First-principles data

According to DFT (PBEsol), InN (R3m) has a volume of the conventional unit cell (hexagonal axes, Z = 15) of 465.4 Å³.

At the PW91 level, body-centered cubic Ta shows a volume of the conventional unit cell (2 atoms) of 36.42 Å³ and a volume per atom of 18.21 Å³.